Formula, Symmetry, Theory, Calculated energy band gap [eV]
Fr₄BiAsP₄, Fmm2, MN12-SX, 0.5